crystal & symmetry & theory & result \\
\hline
H$_{24}$K$_2$Mg$_7$Na$_6$Zn & R$\bar{3}$ & r2SCAN meta-GGA & unit cell volume (hexagonal axes) 1351 Å³; number of formula units Z 3 \\
CuTa & R$\bar{3}$m & EAM (force field) & cell volume (hexagonal axes, 6 atoms) 85.90 Å³ \\
LaCoO3 & R-3c & CHGNet 0.3.0 (machine-learned potential) & conventional cell volume (hexagonal axes, 30 atoms) 357.4 Å³ \\
chalcopyrite P$_2$SnZn & I$\bar{4}$2d & GGA-PBEsol & cell volume V 356.5 Å³; number of formula units Z 4 \\
θ-NTa & - & r2SCAN meta-GGA & conventional cell volume (Z = 1) 21.54 Å³; volume per atom 10.77 Å³ \\
NbTe$_4$ & P4/mcc & r2SCAN meta-GGA & unit-cell volume (10 atoms) 302.2 Å³ \\
Cd$_2$S$_2$SeSn & P3m1 & optPBE-vdW & unit-cell volume 140.9 Å³; number of formula units Z 1 \\
Hf$_3$O$_{15}$Pb$_5$Ti$_2$ & R3m & r2SCAN meta-GGA & unit cell volume (hexagonal axes) 1013 Å³; number of formula units Z 3 \\
Pd$_2$ZnZr & Fm$\bar{3}$m & r2SCAN meta-GGA & unit cell volume (Z = 4) 261.1 Å³ \\
Rb3Pu2O7 & I4/mmm & r2SCAN meta-GGA & cell volume (24 atoms) 417.1 Å³ \\
Ag$_2$Na$_2$Se$_4$Ti & C222 & GGA-PBEsol & unit cell volume 449.9 Å³; number of formula units Z 2 \\
Cd$_5$S$_3$Te$_2$ & C2 & r2SCAN meta-GGA & unit cell volume 578.9 Å³; number of atoms in the cell 20 \\
Al$_{16}$Mg$_5$O$_3$ & I4/mmm & r2SCAN meta-GGA & volume of the conventional unit cell (Z = 2) 720.0 Å³; volume per atom 15.00 Å³ \\
Bi2Se2Te & Immm & GGA-PBEsol & conventional cell volume (Z = 2) 333.1 Å³; volume per atom 33.31 Å³ \\
VMo2SiN2 & P4mm & GGA-PBEsol & unit cell volume (Z = 1) 66.57 Å³ \\
Cu$_2$O$_4$Zn & I4$_1$/a & MACE-MPA-0 (machine-learned potential) & unit-cell volume 299.8 Å³; number of formula units Z 4 \\